Calculated properties

Crystal & Symmetry & System & Method & Remark & Result \\
\hline
As_Si substitutional impurity at the MoSi$_{2}$(001)∥Si(110) interface & - & at a coverage of 1.59 × 10¹⁴ atoms cm⁻² & HSE06 & a nearly equal site gives another shift; an idealized interface; the same calculation in r2SCAN failed its lab check & Δφ$_{Bn}$, doped minus clean interface -0.38 eV \\
RuNi$_{5}$ & Pmmn & (010) slab, slab thickness = 3.7 Å & HSE06 & - & DOS near E$_{F}$ (about ±0.2 eV) 0.178 states/eV per atom; spin polarisation near the Fermi level -13.51 %; maximum spin magnetic moment on a single atom 1.717 μB \\
CuSb(PO$_{4}$)$_{2}$ & P2$_{1}$/m & - & r²SCAN & - & convex hull distance ΔE$_{hull}$ 105 meV per atom; crystal binding energy relative to isolated atoms 4.79 eV/atom; density ρ 4.22 g cm⁻³; formation energy E$_{f}$ calculated with spin–orbit coupling (SOC) -1.793 eV/atom \\
Sc$_{4}$PtCu$_{2}$Zn & R-3m & - & r²SCAN & - & Zn 3d orbital occupancy per atom 9.9; Zn 3d-band center vs. E$_{F}$ (occupied states) -7.30 eV \\
AgCd$_{2}$GaS$_{4}$ & Pmn2$_{1}$ & - & r²SCAN & - & abs(C$_{Q}$) for Ga 1.09 MHz; highest NQR transition frequency for Ga 0.621 MHz \\
CsYRu4Ge2As2 & P4/mmm & - & r²SCAN & - & volume per atom 21.3 Å^3/atom \\
BeZnSi$_{2}$As$_{4}$ & I-4 & antisite beryllium on the zinc sublattice, under the most favorable growth conditions for the defect & r2SCAN with HSE06 band edges & - & E$_{form}$ (E$_{F}$ at midgap) -0.01 eV \\
Ag$_{2}$ZnSiO$_{4}$ & I-4 & free holes & HSE06 + SOC & - & absolute Seebeck coefficient S(T = 900 K) at doping level N = 1e+18 cm⁻³ 871 μV/K; absolute Seebeck coefficient S(T = 900 K) at doping level N = 1e+19 cm⁻³ 673 μV/K; absolute Seebeck coefficient S(T = 900 K) at doping level N = 1e+20 cm⁻³ 474 μV/K; absolute Seebeck coefficient S(T = 900 K) at doping level N = 1e+21 cm⁻³ 276 μV/K \\
Al$_{5}$Sb$_{3}$Te$_{3}$ & Pmm2 & electron carriers & r2SCAN + SOC & - & peak thermoelectric power factor per relaxation time at 300 K 15 ×10¹⁰ W/(m K² s); peak thermoelectric power factor per relaxation time at 600 K 49 ×10¹⁰ W/(m K² s); peak thermoelectric power factor per relaxation time at 900 K 87 ×10¹⁰ W/(m K² s) \\
CrMn$_{2}$Ru & Fm-3m & - & LDA & doubtful & lowest optical-branch frequency at the BZ center (negative for an imaginary mode) 128.4 cm⁻¹ \\
Hf(Se$_{1-x}$O$_{x}$)$_{2}$ (x = 0.074) & P-3m1 & randomly mixed alloy & r2SCAN+rVV10 & The cell didn't keep the structure that is given, since its atoms moved up to 0.9 Å from their sites, so its values are those of a distorted form & formation energy from the elements -1.68 eV/atom \\
SiS$_{2}$ (silicon disulfide) & P2$_{1}$/c & - & r2SCAN+rVV10 & - & CBM effective mass 0.72 mₑ \\